First-principles data

Crystal & Symmetry & Theory & Remark & Result \\
\hline
2H-gallium(III) phosphide & - & PBEsol & - & cell volume (4 atoms) 80.40 Å³; volume per atom 20.10 Å³ \\
ZrSn3S8 & R-3m & PET-OMat-S (machine-learned potential) & - & volume of the unit cell (hexagonal axes) 876.5 Å³; number of atoms in the cell 36 \\
Pt2Si & I4/mmm & r²SCAN & - & volume of the conventional unit cell 92.86 Å³; number of formula units Z 2 \\
WSiC2 & P63mc & r²SCAN & - & cell volume V (Z = 2) 93.25 Å³; volume per atom 11.66 Å³ \\
YMn3Zn9 & C2/m & PBEsol & not the ground state & unit cell volume (26 atoms) 382.4 Å³ \\
KAsN2 & Fd-3m & r2SCAN+rVV10 & - & cell volume V (Z = 8) 510.2 Å³ \\
NaAgO & R3m & r²SCAN & doubtful: it relaxed to a cell whose proportions differ from the given one's by over 8% & cell volume (hexagonal axes, Z = 12) 540.0 Å³ \\
calcium thioaluminate & I422 & LDA & - & cell volume 284.8 Å³; number of formula units Z 2; volume per atom 20.34 Å³ \\
LiBePO4 & I212121 & r²SCAN & - & unit cell volume (28 atoms) 246.4 Å³; volume per atom 8.800 Å³ \\
AgRuF6 & P42/mcm & PBE & - & unit cell volume 240.2 Å³; number of formula units Z 2 \\
TaTiCo6 & Pmm2 & PBEsol & - & conventional cell volume (Z = 1) 92.09 Å³; volume per atom 11.51 Å³ \\
Rb2PdCrS4 & Fddd & r2SCAN+rVV10 & - & unit cell volume 1644 Å³; number of atoms in the cell 64 \\
BaCaZnP2 & Cmc21 & HSE06 & - & volume of the conventional unit cell 499.3 Å³; number of atoms in the cell 20 \\
InAlO3 & P63/mmc & PET-MAD-S 1.6+D3(BJ) (machine-learned potential) & - & cell volume (Z = 2) 107.8 Å³ \\
Zr2TiAu & P4/mmm & EAM (force field) & - & volume of the conventional unit cell (4 atoms) 83.66 Å³ \\
MgCd3S3Se & Pmm2 & MACE-MPA-0 (machine-learned potential) & - & cell volume 167.2 Å³; number of formula units Z 1 \\
hcp magnesium metal & - & PBE & - & conventional cell volume (2 atoms) 45.72 Å³ \\
ScTaH2 & Pmmm & PBEsol & - & unit cell volume (4 atoms) 44.63 Å³ \\
post-perovskite calcium iridate & - & MACE-MPA-0 (machine-learned potential) & - & volume of the conventional unit cell (Z = 4) 232.2 Å³ \\
LiAg3Cl4 & C2/m & PBE & - & unit cell volume 335.9 Å³; number of atoms in the cell 16 \\
Sr3Zn2P4 & C2/m & r²SCAN & - & unit cell volume 412.2 Å³; number of atoms in the cell 18; volume per atom 22.90 Å³ \\
Li2SnSe3 & Cc & r2SCAN+rVV10 & - & volume of the unit cell 605.8 Å³; number of formula units Z 4 \\
K2Au2PuTe4 & C2/m & r2SCAN+rVV10 & - & cell volume 552.8 Å³; number of formula units Z 2 \\
BaSrMgSn & F-43m & r²SCAN & - & unit cell volume (16 atoms) 581.4 Å³ \\
hexagonal lithium zinc antimonide & - & PBE & - & cell volume (Z = 2) 124.7 Å³ \\
La2Pd2Tl & P4/mbm & MACE-MPA-0 (machine-learned potential) & - & cell volume V (Z = 2) 254.8 Å³ \\
AgAl & P4/mmm & EAM (force field) & - & unit cell volume 33.48 Å³; number of atoms in the cell 2; volume per atom 16.74 Å³ \\
Ni5Pt2 & C2/m & r²SCAN & - & volume of the conventional unit cell 168.8 Å³; number of formula units Z 2; volume per atom 12.06 Å³ \\
Zr6CS3 & P21/c & r²SCAN & - & conventional cell volume 352.8 Å³; number of formula units Z 2 \\
Ba4CuAgAu2O8 & I4/mmm & PBEsol & - & unit cell volume 549.4 Å³; number of formula units Z 2 \\
ReNiB2 & Amm2 & r2SCAN+rVV10 & - & unit cell volume (8 atoms) 71.96 Å³; volume per atom 8.994 Å³ \\
A15 triniobium germanide & - & r²SCAN & - & volume of the conventional unit cell 136.1 Å³; number of atoms in the cell 8; volume per atom 17.01 Å³ \\